Simulation summary

At the PBE level, cadmium monoantimonide (CdSb) (space group Pbca, orthorhombic) (-2% biaxial strain parallel to (010)) shows a mean in-plane stress, positive in tension of -1.158 GPa. According to rev-vdW-DF2, W2Mo2S3Te5 (space group Pm) (-2.4% biaxial strain in the (001) plane) has a mean in-plane stress, positive in tension of -5.092 GPa. At the AM05 level, wurtzite ZnTe (space group P63mc) (-3.6% biaxial strain in the (0001) plane, other dimensions held) (remark: doubtful) shows a mean in-plane stress, positive in tension of -4.821 GPa. At the PBE level, bismuth antimonide (BiSb) (space group R3m, rhombohedral) (+3% biaxial strain parallel to (11-20)) shows a mean in-plane stress, positive in tension of 1.612 GPa. At the r2SCAN level, rock-salt lithium chloride (+3% biaxial strain parallel to (110)) shows a mean in-plane stress, positive in tension of 2.267 GPa. At the PBEsol level, GeSi5N8 (space group Pm, monoclinic) (+2.4% biaxial strain parallel to (010)) shows a mean in-plane stress, positive in tension of 11.86 GPa. At the PBEsol level, CuAu-ordered GaAlN2 (-0.5% biaxial strain parallel to (001)) (remark: doubtful) shows a mean in-plane stress, positive in tension of -1.482 GPa.